DFT results

Q: What does HSE06 give for triclinic Ba6Co5O15 (#1)?
A: The computed bandgap is 2.6 eV.

Task: estimate the HSE06 result for monoclinic RbAgPS3 (#12).
Answer: computed bandgap 2.7 eV

Q: What does HSE06 give for rhombohedral PdNb3S6 (#148)?
A: The computed bandgap is 0.0 eV.

Task: estimate the r2SCAN result for rhombohedral ScSnS3 (#148).
Answer: computed bandgap 0.8 eV

Task: estimate the DD-RSH-CAM result for In2Al3GaAs4P2 (Cm).
Answer: computed bandgap 1.5 eV

Q: What does HSE06 give for LiY4AgO8 (Cmmm)?
A: The computed bandgap is 2.6 eV.

Task: estimate the HSE06 result for rhombohedral Sr3Sc2(SeO3)6 (#167).
Answer: computed bandgap 5.5 eV

Q: What does HISS give for tetragonal Sc3MgAg2 (#123)?
A: The computed bandgap is 0.0 eV.

Task: estimate the DD-r2SCANH result for rhombohedral InWN3 (#161) (same cell size and shape as YWN3).
Answer: computed bandgap 2.1 eV

Q: What does HSE06 give for rhombohedral Ge2O3 (#148)?
A: The computed bandgap is 3.9 eV.

Task: estimate the HSE06 result for Al2TeSe4 (I4/m).
Answer: computed bandgap 2.2 eV

Q: What does GW (G₀W₀@r2SCAN) give for monoclinic RuPSe (#14)?
A: The computed bandgap is 0.6 eV.

Task: estimate the HSE06 result for tetragonal Ca2ZrO4 (#139).
Answer: computed bandgap 4.6 eV

Q: What does PBEsol give for Zr3RhNi2 (P4/mmm)?
A: The computed bandgap is 0.0 eV.

Task: estimate the HSE06 result for HgCd4F10 (R-3m).
Answer: computed bandgap 4.1 eV

Q: What does HSE06 give for rhombohedral CaCu3S3 (#148)?
A: The computed bandgap is 0.0 eV.

Q: What does r2SCAN give for orthorhombic Sc3Zn3Ga (#44)?
A: The computed bandgap is 0.0 eV.

Q: What does HSE06 give for orthorhombic CuMgSbO4 (#74)?
A: The computed bandgap is 0.7 eV.

Task: estimate the r2SCAN result for orthorhombic Pd6Si (#63).
Answer: computed bandgap 0.0 eV

Q: What does HSE06 give for trigonal ordered Ga0.75Al0.25N (#156) (ε_biax = +2.4% in the (0001) plane)?
A: The computed bandgap is 3.4 eV.
Experiment gives Ga0.75Al0.25N (alloy, amorphous) an optical gap of 4.1 eV (film, from transmission cutoff near 300 nm, UV-visible transmission).

Q: What does HSE06 give for PaUS4 (I41/amd)?
A: The computed bandgap is 1.2 eV.

Task: estimate the r2SCAN+rVV10 result for cubic Ra3SnO (#221).
Answer: computed bandgap 0.0 eV

Q: What does r2SCAN give for monoclinic Hf2Cr3Si4 (#14)?
A: The computed bandgap is 0.0 eV.

Task: estimate the HSE06 result for a substitutionally disordered alloy of LaTixY1−xO3 (x = 0.375) (#62).
Answer: computed bandgap 2.5 eV